Computed values

Formula  Symmetry  Theory  Result
Hf4In2CO  P-3m1  HSE06  cell volume 137.6 Å³; number of formula units Z 1
rhombohedral NiV2TiSi2  R-3m, rhombohedral  r2SCAN  volume of the unit cell (hexagonal axes) 279.4 Å³; number of formula units Z 3
cubic GdKRb2Cl6  Fm-3m, cubic  r2SCAN+rVV10  volume of the unit cell 1361 Å³; number of atoms in the cell 40
TiAl  P-6m2  PBEsol  unit cell volume (Z = 1) 32.46 Å³
cubic Al3Cu2Ni2Si  Pn-3m, cubic  r2SCAN  unit cell volume (Z = 2) 191.7 Å³
Hg2SnSiP4  C2  r2SCAN  cell volume V 371.7 Å³; number of atoms in the cell 16
α-SnO  P4/nmm, tetragonal  PET-OMat (a learned potential that was trained on PBE), at its own relaxed structure and not DFT's  volume of the conventional unit cell (4 atoms) 74.56 Å³
tetragonal AuLa5  P4/mmm, tetragonal  PBEsol  volume of the conventional unit cell 186.4 Å³; number of formula units Z 1; volume per atom 31.06 Å³
monoclinic Ti2MgS2Se2  C2/m, monoclinic  PBEsol  unit cell volume (14 atoms) 258.3 Å³
rhombohedral NiLu2Sb2  R3m, rhombohedral  r2SCAN  cell volume (hexagonal axes) 352.0 Å³; number of atoms in the cell 15; volume per atom 23.47 Å³
double perovskite ScNaCs2Cl6  -  PBEsol  conventional cell volume 1130 Å³; number of atoms in the cell 40; volume per atom 28.25 Å³
tetragonal GeBiSbSe4  I-4m2, tetragonal  vdW-DF-cx  cell volume V (14 atoms) 381.3 Å³
monoclinic CdBH5  C2/c, monoclinic  r2SCAN  volume of the conventional unit cell 281.5 Å³; number of atoms in the cell 28
tetragonal Pt2Fe3  I4/mmm, tetragonal  PET-OMat-S (machine-learned potential)  cell volume V (Z = 2) 134.9 Å³
orthorhombic TaInO4  P21212, orthorhombic  r2SCAN  volume of the conventional unit cell (12 atoms) 145.7 Å³
cubic Al16AuCu7  Fm-3m, cubic  r2SCAN  unit-cell volume 1539 Å³; number of formula units Z 4; volume per atom 16.03 Å³
monoclinic Cr2NiAg2S6  C2/m, monoclinic  r2SCAN  volume of the conventional unit cell 430.1 Å³; number of formula units Z 2
monoclinic PdRuGe2  P21, monoclinic  PBE  unit-cell volume (8 atoms) 122.9 Å³; volume per atom 15.36 Å³
rhombohedral TaHf3C4  R-3m, rhombohedral  PET-OMat-S (machine-learned potential)  volume of the unit cell (hexagonal axes) 291.8 Å³; number of formula units Z 3; volume per atom 12.16 Å³
rhombohedral MoBO3  R-3c, rhombohedral  r2SCAN+U  unit cell volume (hexagonal axes, Z = 6) 304.8 Å³
Rb2SnBrCl5  I4mm  r2SCAN+rVV10  unit-cell volume 519.5 Å³; number of formula units Z 2
tetragonal Nb5Ge3  I4/mcm, tetragonal  r2SCAN  volume of the unit cell (Z = 4) 536.8 Å³
tetragonal Nb2TiO3  P4/mmm, tetragonal  r2SCAN  conventional cell volume (Z = 1) 72.30 Å³
orthorhombic Cu2CdMgO4  Cmmm, orthorhombic  PBEsol  unit cell volume 162.7 Å³; number of atoms in the cell 16